DFT results

## Ca<sub>2</sub>Pd<sub>4</sub>ZnSb<sub>3</sub> (P-4m2)
r²SCAN results
plasma frequency: 4.28 eV
rms Fermi velocity: 6.07 ×10⁵ m/s
resistivity times mean free path: 17.0 ×10⁻¹⁶ Ω m²
lowest plasma frequency: 3.63 eV
highest plasma frequency: 4.58 eV
resistivity times mean free path along best axis: 14.7 ×10⁻¹⁶ Ω m²

## LaGaSn2 (P4/mmm)
r²SCAN results
plasma frequency: 5.52 eV
rms Fermi velocity: 8.83 ×10⁵ m/s
resistivity times mean free path: 15.1 ×10⁻¹⁶ Ω m²
lowest plasma frequency: 4.48 eV
highest plasma frequency: 5.97 eV
resistivity times mean free path along best axis: 13.3 ×10⁻¹⁶ Ω m²

## Tb<sub>4</sub>HfAl<sub>15</sub> (R-3m)
r²SCAN results
plasma frequency: 3.92 eV
rms Fermi velocity: 6.66 ×10⁵ m/s
resistivity times mean free path: 22.8 ×10⁻¹⁶ Ω m²
lowest plasma frequency: 3.40 eV
highest plasma frequency: 4.16 eV
resistivity times mean free path along best axis: 20.2 ×10⁻¹⁶ Ω m²

## TiCoPdGa (F-43m)
r²SCAN results
plasma frequency: 3.10 eV
rms Fermi velocity: 3.68 ×10⁵ m/s
resistivity times mean free path: 19.1 ×10⁻¹⁶ Ω m²

## Li<sub>3</sub>CdGa (P2<sub>1</sub>/m)
r²SCAN results
plasma frequency: 5.19 eV
rms Fermi velocity: 8.40 ×10⁵ m/s
resistivity times mean free path: 16.4 ×10⁻¹⁶ Ω m²
lowest plasma frequency: 4.02 eV
highest plasma frequency: 6.31 eV
resistivity times mean free path along best axis: 11.5 ×10⁻¹⁶ Ω m²

## TiNb<sub>3</sub>In<sub>2</sub>C<sub>2</sub> (P3m1)
r²SCAN results
plasma frequency: 3.05 eV
rms Fermi velocity: 4.30 ×10⁵ m/s
resistivity times mean free path: 24.8 ×10⁻¹⁶ Ω m²
lowest plasma frequency: 1.87 eV
highest plasma frequency: 3.49 eV
resistivity times mean free path along best axis: 19.1 ×10⁻¹⁶ Ω m²

## Y<sub>2</sub>PSe (I4<sub>1</sub>/amd)
r²SCAN results
plasma frequency: 4.52 eV
rms Fermi velocity: 7.56 ×10⁵ m/s
resistivity times mean free path: 19.1 ×10⁻¹⁶ Ω m²
lowest plasma frequency: 3.78 eV
highest plasma frequency: 4.84 eV
resistivity times mean free path along best axis: 17.0 ×10⁻¹⁶ Ω m²

## Ca<sub>2</sub>GaGe (P2<sub>1</sub>/m)
r²SCAN results
plasma frequency: 2.57 eV
rms Fermi velocity: 4.19 ×10⁵ m/s
resistivity times mean free path: 33.3 ×10⁻¹⁶ Ω m²
lowest plasma frequency: 1.60 eV
highest plasma frequency: 3.27 eV
resistivity times mean free path along best axis: 22.8 ×10⁻¹⁶ Ω m²